Computed values

crystal; space group; method; result
V3Rh3Pt2; Pmmm; r2SCAN; unit cell volume (8 atoms) 111.3 Å³
NaMnF4; C2/m; r2SCAN+U+rVV10; "unit cell volume 151.8 Å³; number of atoms in the cell 12"
NiO; F-43m; rigid-ion Morse (force field); unit cell volume (8 atoms) 95.05 Å³
Ca5In4Al; P4/mmm; r2SCAN; "unit cell volume 277.8 Å³; number of formula units Z 1; volume per atom 27.78 Å³"